Formula	Space group	Functional	Electrons per atom (filled shells, O 2p)	Band centre from the Fermi level (filled shells, O 2p) [eV]
Ba<sub>4</sub>SrSn<sub>3</sub>O<sub>12</sub>	Im-3m	r2SCAN meta-GGA	5.1	-1.44